DFT results

## wolframite-type MgWO4
TM results
remark: doubtful
hole mass (harmonic mean over directions): 3.526 m_e